r2SCAN predicts that FeBe4Al (space group F-43m) has a density of 3.63 g/cm³, an energy above competing phases of -48 meV/atom, a cohesive energy of 4.10 eV/atom and a states at Fermi level of 0.26 per eV per atom. r2SCAN gives SnF₂ (space group P4̄2₁m, No. 113) a density of 3.90 g/cm³ and a cohesive energy of 4.06 eV/atom. As measured, SnF2 (C2/c) has a cohesive energy of 3.81 eV per atom (heats of formation). As measured, SnF2 (monoclinic, C2/c) has a density of 4.78 g/cm³ (292 K). r2SCAN predicts that MnGaP₂ (space group I4̄2d, No. 122) has a density of 3.78 g/cm³, an energy above competing phases of 212 meV/atom, a cohesive energy of 3.54 eV/atom and a states at Fermi level of 0.21 per eV per atom. r²SCAN+rVV10 gives tetragonal perovskite PbTiO₃ a density of 7.96 g/cm³, an energy above competing phases of -40 meV/atom and a cohesive energy of 5.91 eV/atom. Experiment gives PbTiO3 (P4mm) a density of 7.94 g/cm³.